Computed values

zirconium nitride fluoride (P2$_1$/c, No. 14), temperature: 600, carriers: holes, doping: 19 by DFT (r2SCAN) → p-type power factor anisotropy at 600 K (AMSET, best-axis peak over worst-axis value at the same doping) 235.6, maximum p-type thermoelectric figure of merit at 600 K (assumed κ$_L$) 0.67, hole deformation potential 2.9 eV, optical dielectric constant (AMSET input) 5.6, ε$_s$ (AMSET input) 21.0, ħω_po 72 meV